- orthorhombic MoO3(100) covered by hexagonal Nb2AlC(0001): r²SCAN+rVV10 shortest distance across the interface 1.98 angstrom, interface dipole potential step ΔV -1.75 eV
- I-42m Cu2HgGeS4(001) on R-3c LaAlO3(01-12): r²SCAN+rVV10 shortest distance across the interface 1.88 angstrom
- phase III KNO3(11-20) covered by fcc Au(111): r²SCAN+rVV10 shortest distance across the interface 2.75 angstrom, interface dipole potential step ΔV 0.598 eV
- F-43m InAs(100) on I-42d ZnSnSb2(100), fit 3: r²SCAN+rVV10 minimum film–substrate interatomic distance 2.50 angstrom
- rock-salt KI(100) covered by B2 HoRh(110): r²SCAN+rVV10 shortest distance across the interface 3.21 angstrom, interface dipole potential step ΔV 1.34 eV
- tetragonal SrTiN2(001) covered by hexagonal Hf5Ge3(10-10): r²SCAN+rVV10 shortest distance across the interface 2.11 angstrom, interface dipole potential step ΔV 2.63 eV
- pyrochlore La2Sn2O7(100) covered by SiO2(001) (P43212): r²SCAN+rVV10 shortest distance across the interface 1.63 angstrom
- cubic SrS(100) covered by C49 ZrSi2(010): r²SCAN+rVV10 shortest distance across the interface 2.83 angstrom
- cation-ordered rock-salt Li3NbO4(100) covered by fcc Au(110), lattice match 3: r²SCAN+rVV10 shortest distance across the interface 2.43 angstrom, interface dipole potential step ΔV 0.989 eV
- cubic RbCl(100) covered by tetragonal CuAl2(101): r²SCAN+rVV10 shortest distance across the interface 2.45 angstrom, interface dipole potential step ΔV 1.40 eV
- monoclinic Li3TaO4(001) covered by orthorhombic NiSi(111): r²SCAN+rVV10 shortest distance across the interface 1.73 angstrom, interface dipole potential step ΔV 0.73 eV
- cubic PbSe(110) covered by fcc Cu(110), lattice match 2: r²SCAN+rVV10 shortest distance across the interface 2.40 angstrom, interface dipole potential step ΔV 0.135 eV
- tetragonal ThOTe(001) covered by 413 MAX phase AlTi4N3(0001), lattice match 2: r²SCAN+rVV10 shortest distance across the interface 2.61 angstrom, interface dipole potential step ΔV 0.248 eV
- Fm-3m Pt(111) on R-3m Bi2Te2S(0001): r²SCAN+rVV10 shortest distance across the interface 2.54 angstrom
- orthorhombic Si2N2O(100) covered by monoclinic HfZrO4(10-2) [ferroelectric hafnia (210)], lattice match 3: r²SCAN+rVV10 shortest distance across the interface 1.68 angstrom
- hexagonal Si3N4(10-10) covered by orthorhombic CaAg(001): r²SCAN+rVV10 shortest distance across the interface 2.34 angstrom, interface dipole potential step ΔV -2.25 eV
- cubic C(110) covered by monoclinic YNbO4(010): r²SCAN+rVV10 shortest distance across the interface 1.45 angstrom
- antifluorite Mg2Si(111) covered by α-Pt2Si(100): r²SCAN+rVV10 shortest distance across the interface 2.44 angstrom, interface dipole potential step ΔV 2.30 eV
- cubic RbF(100) covered by fcc Pt(100): r²SCAN+rVV10 shortest distance across the interface 3.72 angstrom, interface dipole potential step ΔV 0.85 eV
- hexagonal CdS(11-20) covered by tetragonal Hf3Si2(100): r²SCAN+rVV10 shortest distance across the interface 2.50 angstrom, interface dipole potential step ΔV -0.94 eV
- tetragonal MgF2(101) covered by 1T-PtTe2(0001): r²SCAN+rVV10 shortest distance across the interface 3.04 angstrom, interface dipole potential step ΔV -0.29 eV
- rhombohedral B6P(10-11) covered by cubic C(110): r²SCAN+rVV10 shortest distance across the interface 1.64 angstrom
- chalcopyrite CaGeN2(110) covered by bcc Nb(100): r²SCAN+rVV10 shortest distance across the interface 2.11 angstrom, interface dipole potential step ΔV 0.690 eV
- chalcopyrite ZnSnSb2(100) covered by NaCl-type ThGe(100): r²SCAN+rVV10 shortest distance across the interface 2.47 angstrom, interface dipole potential step ΔV -0.35 eV
- tetragonal NbP(001) covered by NiAs-type RhTe(10-10): r²SCAN+rVV10 shortest distance across the interface 2.44 angstrom
- rhombohedral Bi2Te3(0001) covered by monoclinic CuAl(001): r²SCAN+rVV10 shortest distance across the interface 2.51 angstrom
- zircon-type TaBO4(110) covered by CaCu5-type ThIr5(0001): r²SCAN+rVV10 shortest distance across the interface 2.26 angstrom
- zinc-blende BeTe(100) covered by cubic LaSb(100): r²SCAN+rVV10 shortest distance across the interface 2.39 angstrom, interface dipole potential step ΔV -0.98 eV
- orthorhombic SrZrO3(010) covered by hexagonal MoN(10-10), lattice match 2: r²SCAN+rVV10 shortest distance across the interface 2.19 angstrom
- trigonal SrZn2As2(10-11) covered by orthorhombic RuB2(110): r²SCAN+rVV10 shortest distance across the interface 2.20 angstrom, interface dipole potential step ΔV 1.83 eV
- rhombohedral GeSb2Te4(0001) covered by hexagonal Ho(0001): r²SCAN+rVV10 shortest distance across the interface 2.96 angstrom, interface dipole potential step ΔV -0.870 eV
- hexagonal ZnS(10-10) [4H polytype] covered by cubic SrHg(100): r²SCAN+rVV10 shortest distance across the interface 2.88 angstrom, interface dipole potential step ΔV -1.64 eV